triclinic K4PbO4(110) slab (P-1, no. 2) by DFT (r2SCAN) → specific surface energy 0.4 J m-2
rhombohedral Rb3(B12H12)Br (R-3m, no. 166), holes by r2SCAN + SOC → absolute Seebeck coefficient S(T = 300 K) at doping level N = 1e+18 cm⁻³ 711 μV K⁻¹, absolute Seebeck coefficient S(T = 300 K) at doping level N = 1e+19 cm⁻³ 513 μV K⁻¹, absolute Seebeck coefficient S(T = 300 K) at doping level N = 1e+20 cm⁻³ 316 μV K⁻¹, absolute Seebeck coefficient S(T = 300 K) at doping level N = 1e+21 cm⁻³ 124 μV K⁻¹
WSTe, free-standing 2D crystal, bilayer, one layer rotated by 180°, S directly above Te by rev-vdW-DF2 (remark: doubtful) → E_vac − E_CBM 3.3 eV
LiO3 (Imm2), (110) surface, ending in O over LiO, from the bulk band edges by DFT (r2SCAN) → valence band maximum below the vacuum level 6.4 eV
Na2GaH5 (P4/mmm) by hybrid DFT (HSE06) → mass density 2.030 g/cm^3, average nearest-neighbor distance 1.949 angstrom, a 5.354 angstrom, c lattice constant 3.446 angstrom, mean distance between the gallium site and the 6 closest atoms 1.744 angstrom
tetragonal GaSe (I4/mcm, no. 140) by r2SCAN with independent particles and HSE06's gap, at long wavelengths → zero-frequency birefringence at the independent-particle level 0.122, zero-frequency IPA refractive index n(0) 3.16; vs measured: GaSe (P-6m2): size of the birefringence = 0.34; GaSe (phase not stated): refractive index = 2.94 (at 589 nm)
hexagonal CaPdGe (P-62m, no. 189) by DFT (r2SCAN) → ρλ figure of merit along the worst transport axis 20.3 ×10⁻¹⁶ Ω m²
orthorhombic ordered Sn0.75Ge0.25O2 (Pmmm, no. 47), (010) in-plane biaxial strain of +1%, no out-of-plane cell relaxation by DFT-LDA → conduction-band effective mass 0.14 m_0
tetragonal ZnIn2Se4 (P-42m, no. 111) by DFT (PBEsol) → conduction-band effective mass 0.11 m_0
monoclinic KCdMnBr5 (C2/c, no. 15) by r2SCAN+U+rVV10 → energy above hull (E_hull) 60 meV atom⁻¹, mass density 3.94 g/cm^3
Ag3SeO3F3 (R3) by hybrid DFT (HSE06) → high-frequency dielectric constant 4.58, index of refraction 2.14, double refraction 0.077, R (below Eg) 0.132, electronic polarizability volume 17.2 Å³ per formula unit
orthorhombic B7N3P3As (Imm2, no. 44), uniaxially strained by +0.8% along [001] by DFT (r2SCAN) → maximum first-shell B–neighbour separation r_max 1.967 angstrom, average transverse strain -0.155 %
orthorhombic RbNdTa2O6 (Pmma, no. 51) by DFT (r2SCAN) → heat of formation -2.9 eV per atom
MgPb2Zn3Te6 (Pmm2), on the lattice of MgCd2Zn3Te6 by DD-r2SCANH → calculated smallest valence-to-conduction band gap at the same k-point 1.582 eV
cesium(100) [Im-3m] deposited on tantalum nitride (100) [Fm-3m] by r2SCAN+rVV10 → work of separation per unit area 0.594 J m-2, shortest interfacial contact distance 3.03 angstrom, ΔΦ (Cs relative to TaN) -0.997 eV
orthorhombic SrCuScS3 (Cmcm, no. 63), vacancy on the Cu sublattice, at the defect's most favorable μ limit by r2SCAN with HSE06 band edges → formation energy E_f of the defect with charge +1 for a Fermi level at the top of the valence band 1.01 eV, formation energy E_f of the defect with charge 0 for a Fermi level at the top of the valence band 0.82 eV, formation energy E_f of the defect with charge -1 for a Fermi level at the top of the valence band 0.85 eV